According to r2SCAN, AgGeInS₄ [I4̄, #82] has a magnitude of the S quadrupole coupling constant of 20.4 MHz and a maximum sulfur nuclear quadrupole resonance (NQR) frequency of 11.6 MHz.
At the r2SCAN level, a CoO₃Tc(112̄0) slab [R3c, #161] shows a VBM depth below vacuum of 5.17 eV.